Computed values

Crystal	Method	Remark	Total thermal conductivity at 300 K [W/(m K)]	Electronic thermal conductivity at 300 K [W/(m K)]	Vibrational thermal conductivity at 300 K [W/(m K)]
amorphous Mo72B28	r²SCAN	a learned potential made the glass; this method failed its lab check	5.99	5.27	0.73